DFT results

## clausthalite (PbSe)
r2SCAN+rVV10 results
unit-cell volume (8 atoms): 230.7 Å³

## Cd2Hg4Zn6Te9Se3 (Fmm2)
Stillinger-Weber (force field) results
unit-cell volume (96 atoms): 2824 Å³
volume per atom: 29.41 Å³

## AuScPb2 (Fm-3m)
LDA results
unit-cell volume: 358.4 Å³
number of formula units Z: 4

## orthorhombic ZnCd2MgO4 (Amm2)
PBE+D3(BJ) results
unit-cell volume (16 atoms): 238.8 Å³

## rutile-type IrO2
PBE results
unit-cell volume: 65.00 Å³
number of formula units Z: 2
volume per atom: 10.83 Å³

## rhombohedral Fe8TiHf3 (R3m)
PBEsol results
remark: doubtful
unit-cell volume (hexagonal axes): 477.5 Å³
number of formula units Z: 3

## monoclinic ZnHg2S3 (C2)
PBE results
unit-cell volume: 304.0 Å³
number of formula units Z: 2

## orthorhombic NiP (Cmcm)
LDA results
unit-cell volume: 91.74 Å³
number of atoms in the cell: 8

## cubic In2Pt (Fm-3m)
PET-MAD-S 1.6 (machine-learned potential) results
unit-cell volume: 263.1 Å³
number of formula units Z: 4

## monoclinic In2AlRhMg2 (C2/m)
PBEsol results
unit-cell volume (Z = 2): 232.0 Å³

## rhombohedral BTeF (R3m)
r2SCAN+rVV10 results
unit-cell volume (hexagonal axes): 177.2 Å³
number of atoms in the cell: 9

## Rb4PbP2 (R-3m)
MACE-MPA-0 (machine-learned potential) results
unit-cell volume (hexagonal axes): 941.4 Å³
number of atoms in the cell: 21
volume per atom: 44.83 Å³